Compound; Symmetry; Functional; Result
GeSiO4; C2221; MACE-MPA-0 (machine-learned potential); cell volume (24 atoms) 376.2 Å³
Zn₂ScSbO₆; R3; HSE06; "cell volume (hexagonal axes, Z = 3) 332.4 Å³; volume per atom 11.08 Å³"